DFT results

r2SCAN+rVV10 gives Ga$_2$Te$_3$ (gallium(III) telluride) [C2/m, No. 12] a volume of 31.5 Å³ per atom. r2SCAN+rVV10 predicts that monoclinic Ag₃CeCl₇ [Cm, #8] has a nearest neighbours (Ag–Cl) of 2.59 Å and a nearest neighbours (Ce–Cl) of 2.66 Å. r2SCAN with HSE06 band edges predicts that Si on Se's site in Cu2SiSe3 [Cc] (site 4a at 0.39 0.08 0.14) (remark: further charges may be stable) has a unpaired electrons (charge -1) of 1 and a unpaired electrons (charge -2) of 0.00. r2SCAN meta-GGA gives ordered Rb$_{0.5}$Li$_{0.5}$Cl [Cmcm, No. 63] a shear modulus of 10 GPa and a Young's modulus of 26 GPa. EV93 predicts that monoclinic Br₂FHRb₄ [P2/m, #10] has a mean electronic relative permittivity of 2.395 and a long-wavelength refractive index (mean over directions) of 1.548. DFT (PBEsol) gives InAlPSb [R3m] (+2.4% uniaxial strain along [1-100], other dimensions held) a theoretical band gap of 0.00 eV. r2SCAN meta-GGA gives La$_4$AgGa [P4/mcc, No. 124] a formation energy of -0.28 eV per atom. EAM (force field) gives MgZrCo [Cmcm] (at 3 GPa) (remark: doubtful: it relaxed to a cell whose proportions differ from the given one's by over 8%) a volume of 17.4 Å³ per atom. HSE06 + spin-orbit coupling gives holes in K2Sn2S5 [C2/c] a highest power factor over relaxation time (300 K) of 9.6 ×10¹⁰ W/(m K² s) and a highest power factor over relaxation time (600 K) of 19 ×10¹⁰ W/(m K² s). MACE-MPA-0 (machine-learned potential) gives ScNbMnFe [P4$_2$/mmc, No. 131] a volume of 14.9 Å³ per atom. r2SCAN + spin-orbit coupling predicts that hole carriers in ordered Hg$_{0.5}$Zn$_{0.5}$O [R$\bar{3}$m, No. 166] (remark: The undoped crystal's own electrons and holes change the coefficient by 10 μV/K or more up to 10¹⁸ per cm³ at 900 K, and the second set's often at heavier doping and lower temperature too. Those values hang on the gap, and on giving electrons and holes the same relaxation time. r2SCAN usually makes a gap too narrow. HSE06 gives these bands a gap of 2.28 eV) has a Seebeck coefficient at 300 K (doping 1e+18 per cm³) of 737 μV/K, a Seebeck coefficient at 300 K (doping 1e+19 per cm³) of 539 μV/K, a Seebeck coefficient at 300 K (doping 1e+20 per cm³) of 343 μV/K and a Seebeck coefficient at 300 K (doping 1e+21 per cm³) of 162 μV/K. r2SCAN meta-GGA predicts that SrMnAsF [P4/nmm] has a rms displacement at 298 K (Sr, c) of 0.095 Å, a rms displacement at 298 K (Sr, perpendicular to c) of 0.090 Å, a rms displacement at 298 K (Mn, c) of 0.099 Å, a rms displacement at 298 K (Mn, perpendicular to c) of 0.086 Å, a rms displacement at 298 K (As, c) of 0.090 Å and a rms displacement at 298 K (As, perpendicular to c) of 0.087 Å. r2SCAN meta-GGA gives BaSrPd [Imma] a field gradient Vzz (Ba) of -6.08 ×10²¹ V/m², a field gradient's asymmetry (Ba) of 0.56, a quadrupole coupling size (Ba) of 34.7 MHz, a highest NQR line (Ba) of 18.2 MHz, a field gradient Vzz (Sr) of 5.83 ×10²¹ V/m² and a field gradient's asymmetry (Sr) of 0.83. r2SCAN+rVV10 gives La$_4$PtSe$_2$S [P2/m, No. 10] an interband ε2 (3 eV) of 4.3 and an interband ε2 (5 eV) of 7.1. r2SCAN+rVV10 predicts that Ca$_2$LaCBi [P4/mmm, No. 123] has a band centre from the Fermi level (filled shells, Bi 6s) of -11.07 eV, an electrons per atom (filled shells, Bi 6p) of 4.3 and a band centre from the Fermi level (filled shells, Bi 6p) of -2.63 eV. r2SCAN meta-GGA predicts that KNaTiWN$_4$ [I$\bar{4}$, No. 82] has a volume of 16.1 Å³ per atom. r2SCAN meta-GGA predicts that NaV$_3$O$_6$ [P2$_1$/c, No. 14] has a largest atomic moment of 1.19 μB, a magnetisation of 0.45 T and a lead of parallel spins over the best other order of 14 meV per magnetic atom. r2SCAN meta-GGA gives VZn$_8$ [I4/mmm, No. 139] a shear modulus of 43.5 GPa, a Young's modulus of 113 GPa, a Poisson ratio of 0.30, a density of 7.49 g/cm³, a hydrostatic bulk modulus of 95.4 GPa and a universal anisotropy index of 0.70. LDA (VWN) predicts that ζ′-Au$_5$Sn has a density of states within about 0.2 eV of the Fermi level of 0.286 states/eV per atom. r2SCAN meta-GGA gives SrLaMg$_4$Pt$_2$ [Amm2, No. 38] an interband ε2 (3 eV) of 8.8 and an interband ε2 (5 eV) of 4.1. r2SCAN+rVV10 predicts that Fd-3m YNi2(111) on I4/mmm BaO2(110) has a shortest distance across of 1.75 Å and an interface dipole of 2.52 eV. r2SCAN+rVV10 gives C$_{17}$H$_{14}$N$_2$O [P$\bar{1}$, No. 2] a nearest neighbours (H–N) of 1.02 Å, a nearest neighbours (C–H) of 1.08 Å, a nearest neighbours (C–N) of 1.16 Å, a nearest neighbours (C–O) of 1.23 Å and a nearest neighbours (C–C) of 1.36 Å. SCAN0 predicts that AlSbO$_4$ (aluminum antimonate) [Cmcm, No. 63] (in the unit cell of AlAsO$_4$) has a theoretical band gap of 4.46 eV. HSE06 hybrid DFT predicts that the point defect Pb$_\text{In}$ in In$_2$HfSiO$_7$ [Cm, No. 8] (1/6 substitution) has a substitution energy of 2.51 eV. r2SCAN meta-GGA predicts that BaPbSi$_2$O$_6$ [Cmcm, No. 63] has an energy above hull of 0.0 meV/atom, a cohesive energy of 5.95 eV/atom, a density of 5.26 g/cm³ and a formation energy with spin-orbit coupling of -2.796 eV/atom. r2SCAN meta-GGA predicts that Sc$_5$NbRu$_6$ [Immm, No. 71] has a mean Bader charge (Sc) of 1.49 e, a mean Bader charge (Nb) of 1.13 e and a mean Bader charge (Ru) of -1.43 e. rev-vdW-DF2 gives the (11$\bar{2}$0) surface plane of AgAuCuSn [P3m1, No. 156] (4.2 Å thick film) (remark: doubtful: it includes the strain energy of another functional's geometry) a surface energy of 0.84 J/m². r2SCAN + spin-orbit coupling predicts that SnO (tin monoxide) [Cmce, No. 64] has a undoped conductivity over relaxation time (a, 900 K) of 0.00050 ×10¹⁸ per Ω m s, a undoped conductivity over relaxation time (b, 900 K) of 0.00043 ×10¹⁸ per Ω m s and a undoped conductivity over relaxation time (c, 900 K) of 0.00048 ×10¹⁸ per Ω m s. DFT (PBEsol) predicts that PtCoGeSi [P4mm, No. 99] has a density of states within about 0.2 eV of the Fermi level of 0.661 states/eV per atom, a mean Fermi velocity of 2.909 10⁵ m/s, a shear modulus (Hill average) of 46.42 GPa, a Young's modulus (Hill average) of 128.6 GPa, an elastic constant C11 of 192.4 GPa and an elastic constant C12 of 182.5 GPa. r2SCAN meta-GGA predicts that Sr2AlSi2 [C2/m] has a field gradient Vzz (Al) of 0.79 ×10²¹ V/m², a field gradient's asymmetry (Al) of 0.40, a quadrupole coupling size (Al) of 2.79 MHz and a highest NQR line (Al) of 0.813 MHz. HSE06 hybrid DFT gives ordered Hg$_{0.5}$Cd$_{0.5}$Se$_{0.5}$S$_{0.5}$ [R3m, No. 160] a theoretical band gap of 0.69 eV. r2SCAN meta-GGA predicts that HfTa$_2$Co$_9$ [R$\bar{3}$m, No. 166] has a formation energy of -0.09 eV per atom.